Simulation summary

Formula & Space group & Functional & Theoretical band gap [eV] \\
\hline
Ta6W5Ge & Immm & DFT-r2SCAN & 0.0 \\